{"formula": "CaTcF6", "sg": "R-3", "case": "-3% biaxial strain in the (0001) plane", "xc": "LDA", "remark": "doubtful: the average over energy may be far from the value at the Fermi level itself, and can even change the other way", "DOS within ~0.2 eV of EF [states/eV per atom]": 1.846}
{"formula": "NiTl2Li3O6", "sg": "#12", "xc": "r2SCAN+U", "formation energy relative to the convex hull [meV per atom]": 68, "ρ_calc [g/cc]": 7.48, "formation energy E_f calculated with spin–orbit coupling (SOC) [eV per atom]": -1.323}
{"formula": "ThCrS3", "sg": "#62", "xc": "r2SCAN+rVV10", "elastic shear modulus [GPa]": 41, "modulus of elasticity in tension [GPa]": 105}
{"formula": "SnCu2Ni", "sg": "#38", "xc": "PET-OMat-S (machine-learned potential)", "wavenumber of the lowest-lying optical phonon at the Brillouin zone centre (negative if imaginary) [1/cm]": 81.46}
{"formula": "RuSrBa2S6", "sg": "#87", "xc": "PET-OMat-S (machine-learned potential)", "V/N [Å3/atom]": 25}
{"formula": "P63/mmc Ti2InN(0001) on Fdd2 Au2O3(010)", "xc": "r2SCAN+rVV10", "minimum distance across the interface d_min [Å]": 1.90, "interface dipole (ID) [eV]": -1.27}
{"formula": "SrLi2SiS4", "sg": "#121", "xc": "PET-MAD-S 1.6 (machine-learned potential)", "elastic stiffness c44 [GPa]": 28.09, "Poisson's ratio (Voigt–Reuss–Hill average)": 0.260, "longitudinal sound speed in the polycrystalline material [km s⁻¹]": 5.609, "polycrystalline transverse sound velocity [km s⁻¹]": 3.195, "elastic Debye temperature θD [K]": 386.9}
{"formula": "Zr0.938V0.062O2", "sg": "#14", "case": "statistically disordered mixed crystal", "xc": "r2SCAN", "formation enthalpy [eV per atom]": -3.7}
{"formula": "PaRbSeS2", "sg": "#123", "xc": "r2SCAN+rVV10", "number of 4p electrons per rubidium atom in filled states": 6.0, "barycentre of the filled part of the Rb 4p band referenced to the valence band edge Ev [eV]": -10.39, "number of 6d electrons per protactinium atom in filled states": 2.8, "number of 5f electrons per protactinium atom in filled states": 1.7, "barycentre of the filled part of the Pa 5f band referenced to the valence band edge Ev [eV]": -1.65, "number of 4p electrons per selenium atom in filled states": 4.5}
{"formula": "RuRh4Pt4", "sg": "I4/mmm", "xc": "r2SCAN", "V/N [Å3/atom]": 14}
{"formula": "SmZn2Ge2", "sg": "I4/mmm", "xc": "PBEsol", "formation enthalpy [eV per atom]": -0.4}
{"formula": "Rh3Sr2Sb4", "sg": "#69", "xc": "r2SCAN", "C44 [GPa]": 34.3, "C55 [GPa]": 26.5, "C66 [GPa]": 26.3}